Computed values

[HSEsol] Y2TeH4 in R-3m (remark: without LO-TO splitting): ω_max(Γ) = 1176 cm⁻¹
[r2SCAN+rVV10] K2Zn2BiAs in P-6m2: Zn 3d PDOS at EF (states/eV/Zn atom) = 0.004, Bi 6s PDOS at EF (states/eV/Bi atom) = 0.00, Bi 6p PDOS at EF (states/eV/Bi atom) = 0.19, As 4s PDOS at EF (states/eV/As atom) = 0.007, As 4p PDOS at EF (states/eV/As atom) = 0.010
[r²SCAN] Li4Sr3Si2N6 in C2/m: theoretical minimum direct band gap = 2.56 eV
[r²SCAN] low-temperature Co3Sn2, (100) facet, outermost layer Sn, subsurface Co: surface energy γ = 1.27 J/m^2